* CaF2 [Fm-3m], vacancy of F next to a vacancy of F: r²SCAN (remark: at or just beyond a band edge in HSE06) ε(−1/−2) − Ev 8.52 eV
* Hf2Mn3Ir [R-3m]: r²SCAN shear modulus 88.8 GPa, Young's modulus of elasticity 220 GPa, ν 0.24, mass per unit volume 12.4 g/cm^3, K 139 GPa, elastic anisotropy index Aᵁ 0.28
* Ca2IrPd3Ga4 [P-4m2]: r²SCAN Fermi-level density of states 0.39 per eV per atom
* Fe6CoGe [P4/mmm]: r²SCAN unsigned quadrupole coupling constant (QCC) of Ge 3.24 MHz, highest nuclear quadrupole resonance frequency of germanium 0.540 MHz
* Li3Rh3GeO8 [R-3m]: r²SCAN electron occupation of the 2p subshell per oxygen atom 5.0, VBM-referenced center of mass of the occupied O 2p partial DOS -4.46 eV
* Fm-3m Ag(100) on P42/mnm MgF2(100): r2SCAN+rVV10 (remark: this method failed a lab check: work of separation) W_sep 0.348 J/m2
* Y3Fe2Si4 [C2/m]: r²SCAN stiffness coefficient c11 160 GPa, stiffness coefficient c12 74.1 GPa, stiffness coefficient c13 41.6 GPa, stiffness coefficient c22 195 GPa, stiffness coefficient c23 46.4 GPa, stiffness coefficient c33 210 GPa
* SrPbCdO2Br2 [Cm]: r²SCAN stiffness coefficient c46 0.5 GPa
* Sn2WO4 [Pnc2]: r2SCAN+rVV10 mass per unit volume 7.33 g/cm^3, energy above the lowest-energy combination of other phases 35 meV/atom, energy of cohesion 5.56 eV atom⁻¹, electronic DOS g(EF) 0.11 per eV per atom
* Ba3W2O9 [R-3c], O vacancy, site 18e at 0.85 0 0.25: r2SCAN with HSE06 band edges (remark: further charges may be stable) zero-phonon line for hole capture in charge state +1 2.86 eV, Franck–Condon relaxation energy on hole trapping by the +1 charge state 1.46 eV, average phonon energy for hole capture in charge state +1 49 meV, lower bound on the Huang–Rhys factor S for hole capture in charge state +1 29.8, PL band maximum ħω_max for radiative capture of a VBM hole in charge state +1 1.40 eV
* (010)-oriented CaZrO3 surface [Cmcm], 5.2 Å thick film: HSE06 surface electron affinity (EA) 1.2 eV
* (NO2)BF4 [P2_1/c]: r2SCAN+rVV10 bulk modulus B 21 GPa
* Ba2Sr2AsSbI2 [P2/m], in the Ba2Sr2AsSbBr2 lattice: MACE-MPA-0 (machine-learned potential) lowest optical phonon frequency at Γ (imaginary shown as negative) 27.10 cm^-1
* CsCrP2Se6S [C2]: r2SCAN+rVV10 shifted to the HSE06 gap long-wavelength limit of the optical refractive index n∞ 2.47, electronic contribution to the dielectric constant 6.09, n at 589 nm 2.72, zero-frequency electronic birefringence Δn(0) 0.203, birefringence at 589 nm 0.318, direct absorption onset at α = 1 μm⁻¹ 2.54 eV
* CaY3Rh8 [R3m]: r²SCAN hyperbolic bandwidth 0.00 eV, average interband contribution to Im(ε) in the 800–2500 nm range 57
* MnU2O2Se3 [I4/mmm]: HSE06 computed bandgap Eg for a single spin orientation 1.41 eV
* CrCoNi2 [I-4m2]: r²SCAN spontaneous magnetization 0.16 T, spin polarization at the Fermi level 66 %
* K9Eu3Si12O32F2 [P-1]: r²SCAN spin splitting between the valence band edges 0.01 eV, onset of opposite-spin states above the bottom of the conduction band 0.00 eV
* Y2MgHfO6 [R3]: r²SCAN stiffness coefficient c15 4.6 GPa
* glassy In–Ge–Te–Se (14 at.% In, 29 at.% Ge, 17 at.% Te and 40 at.% Se): r2SCAN+rVV10 (remark: a learned potential made the glass) high-frequency dielectric constant ε∞ 10.9, static permittivity εs 21.7
* Mg3TaAu4 [P4/mmm]: MACE-MPA-0 (machine-learned potential) (remark: without LO-TO splitting) highest-frequency Γ mode without LO–TO splitting 252 cm^-1
* KCrHfS4 [Pm]: r2SCAN shifted to the HSE06 gap long-wavelength limit of the optical refractive index n∞ 2.46, electronic contribution to the dielectric constant 6.03, n at 589 nm 2.76, zero-frequency electronic birefringence Δn(0) 0.358, birefringence at 589 nm 0.626, direct absorption onset at α = 1 μm⁻¹ 2.41 eV
* BaAgScS3 [Pnma]: r²SCAN DOS effective mass md* of the conduction band 1.5 m0, effective density of states in the conduction band at 300 K 4.6e+19 cm^-3, energy offset of the second conduction band from the first 0.00 eV, hole effective mass mp* 0.90 m0, effective hole mass for density of states calculations 1.1 m0, valence band effective density of states Nv at 300 K 2.9e+19 cm^-3
* SrTiO3 [P4mm], titanium vacancy (V_Ti): r2SCAN with HSE06 band edges (remark: further charges may be stable; By its imaginary polar vibration the perfect crystal would distort at 0 K, and these numbers are for the undistorted form) ε(+2/+1) − Ev 0.83 eV, Ec − ε(+2/+1) 2.53 eV, ε(+1/−4) − Ev 1.01 eV, Ec − ε(+1/−4) 2.35 eV